First-principles data

BaNiIrZn [R3m] | r2SCAN meta-GGA | unit cell volume (hexagonal axes): 262.1 Å³ | number of atoms in the cell: 12
tetragonal YTaO₄ [I-4m2] | MACE-MPA-0 (machine-learned potential) | unit cell volume (12 atoms): 182.0 Å³
hexagonal LiMoN₂ [P6₃/mmc] | r2SCAN meta-GGA | unit cell volume (8 atoms): 76.00 Å³
zinc-blende InSb [F-43m] | PBE+D4 | unit cell volume: 279.8 Å³ | number of atoms in the cell: 8
rhombohedral In₃Al₂P₂Sb₃ [R3m] | PBEsol0 | unit cell volume (hexagonal axes): 841.0 Å³ | number of atoms in the cell: 30
rhombohedral Pb₃Zn₂Te₅ [R-3m] | r2SCAN meta-GGA | unit cell volume (hexagonal axes): 900.0 Å³ | number of atoms in the cell: 30
orthorhombic YZn₂Ga [Amm2] | r2SCAN+SOC | unit cell volume (Z = 4): 290.9 Å³
tetragonal SrIn₄ [I4/mmm] | DFT (PBE) | unit cell volume (Z = 2): 308.0 Å³